Computed values

When AlB2N3 (Imm2) (8 GPa) is calculated with r²SCAN, the longest B–X distance (X = first-shell neighbor) is 1.623 Å and the volumetric strain is -2.454 %.